When ordered Sr₀.₈Ca₀.₂O (#87) is calculated with diffusion Monte Carlo on cohesion (with LDA's fixed nodes, against r2SCAN), the DMC correction to E_coh is -0.08 eV per atom.
We ran diffusion Monte Carlo on cohesion (with LDA's fixed nodes, against r2SCAN+rVV10) on AlSb₂S₄Br (#12) and found that its DMC correction to E_coh is -0.16 eV per atom.